{"compound": "FrVMo₂O₈", "space_group": "P3̄m1", "method": "DFT-HSE06", "calculated direct band gap [eV]": 2.67, "calculated E_gap with SO coupling [eV]": 2.58}
{"compound": "HfZrO4", "space_group": "Pc", "system": "Ga on Hf's site next to Sc on Hf's site, an ordered alloy", "method": "PBE0", "remark": "Ga_Hf–Sc_Hf(-4) can rearrange into a lower defect; some electrons of Ga_Hf–Sc_Hf(-4) may be the host's own; the host may rearrange around Ga_Hf–Sc_Hf(-4)", "(2−/4−) charge transition level above the VBM [eV]": 5.80}
{"compound": "nickel(II) telluride", "space_group": "I4/m", "method": "LDA (VWN)", "DOS within ~0.2 eV of EF [states/eV per atom]": 0.692}
{"compound": "Ta₂MoN₃", "space_group": "R32", "system": "+1% axial strain in the [0001] direction", "method": "vdW-DF3-opt1", "DOS within ~0.2 eV of EF [states/eV per atom]": 0.397, "strain energy [meV per atom]": 2.142, "longitudinal stress in uniaxial tension (+) or compression (−) [GPa]": 6.712}
{"compound": "SrCaZnSbAs", "space_group": "Cmc2₁", "method": "r²SCAN+rVV10", "DOS effective mass md* of the conduction band [m₀]": 1.0, "conduction band effective density of states Nc at 300 K [per cm³]": 2.6e+19, "splitting between the lowest and second-lowest conduction bands [eV]": 0.73, "effective hole mass [m₀]": 0.24, "hole density-of-states effective mass [m₀]": 0.31, "valence-band effective DOS at 300 K [per cm³]": 4.4e+18}
{"compound": "VFeSb", "space_group": "F-43m", "system": "+0.5% uniaxial strain along [001]", "method": "PBEsol0", "calculated VBM–CBM gap [eV]": 2.05}
{"compound": "UW₂Se₆", "space_group": "Cm", "method": "HSE06+D3", "atomic volume [Å³ per atom]": 21.0}
{"compound": "ordered Ca₀.₂₅Sr₀.₇₅S", "space_group": "P4/mmm", "method": "DFT (LDA)", "compression modulus [GPa]": 60}
{"compound": "CH₈N₄O₄Se", "space_group": "P1̄", "system": "in the CH₈N₄O₄S lattice", "method": "rVV10", "CBM effective mass [m₀]": 1.07}
{"compound": "VCrFeGe", "space_group": "F4̄3m", "method": "r²SCAN+SOC", "spin magnetization [T]": 0.24}
{"compound": "Ba₂PdCu₃Sn₄", "space_group": "P4̄m2", "method": "DFT-r2SCAN", "atomic volume [Å³ per atom]": 23.9}
{"compound": "Sr₂Ga₂O₅", "space_group": "Pbam", "method": "DFT-HSE06", "calculated direct band gap [eV]": 3.51}
{"compound": "Sr3Pt4Al4", "space_group": "Cmcm", "method": "DFT-r2SCAN", "position of the reflectivity dip [nm]": 410, "reflectance at the dip minimum [%]": 43}
{"compound": "orthorhombic sulfate of potash", "method": "rVV10", "G_iso [GPa]": 19.2, "effective isotropic Young modulus Y [GPa]": 49.1, "polycrystalline Poisson's ratio ν": 0.279, "C11 [GPa]": 69.1, "C12 [GPa]": 25.1, "C13 [GPa]": 23.1, "lab value": "shear modulus 17.4 GPa, Young's modulus 44.1 GPa, Poisson's ratio 0.27"}
{"compound": "ZrFeRh₄Zn₂", "space_group": "P4/mmm", "method": "DFT-r2SCAN", "compression modulus [GPa]": 199}
{"compound": "Ba₂NbWN₅", "space_group": "Cmc2₁", "method": "DFT-r2SCAN", "elastic constant C11 [GPa]": 219, "elastic constant C12 [GPa]": 67.0, "elastic constant C13 [GPa]": 42.3, "elastic constant C22 [GPa]": 109, "elastic constant C23 [GPa]": 83.0, "elastic constant C33 [GPa]": 113}